Simulation summary

Formula & Symmetry & Functional & E$_{form}$ [eV atom⁻¹] \\
\hline
Rb2ZnGeSe4 & P42/mcm & PET-OMAD-S (machine-learned potential) & -0.7 \\
Y$_4$Rh$_9$Si$_5$ & R-3m, No. 166 & r2SCAN & -1.1 \\